First-principles data

Cs2KRhF6 in Fm-3m, electrons by HSE06 + SOC → (S²σ/τ)_max at T = 300 K 15 ×10¹⁰ W/(m K² s), (S²σ/τ)_max at T = 600 K 17 ×10¹⁰ W/(m K² s), (S²σ/τ)_max at T = 900 K 15 ×10¹⁰ W/(m K² s)
orthorhombic KB$_5$O$_6$(OH)$_4$·2H$_2$O in Aea2, orthorhombic, electrons by HSE06 + SOC → (S²σ/τ)_max at T = 300 K 3.2 ×10¹⁰ W/(m K² s), (S²σ/τ)_max at T = 600 K 9.1 ×10¹⁰ W/(m K² s), (S²σ/τ)_max at T = 900 K 16 ×10¹⁰ W/(m K² s)
NaAlSe2 in I4/mcm, holes by HSE06 + SOC → (S²σ/τ)_max at T = 300 K 21 ×10¹⁰ W/(m K² s), (S²σ/τ)_max at T = 600 K 47 ×10¹⁰ W/(m K² s), (S²σ/τ)_max at T = 900 K 63 ×10¹⁰ W/(m K² s)
cubic Sn$_3$As$_4$ in P-43m, cubic, electrons by HSE06 + SOC → (S²σ/τ)_max at T = 300 K 9.1 ×10¹⁰ W/(m K² s), (S²σ/τ)_max at T = 600 K 32 ×10¹⁰ W/(m K² s), (S²σ/τ)_max at T = 900 K 65 ×10¹⁰ W/(m K² s)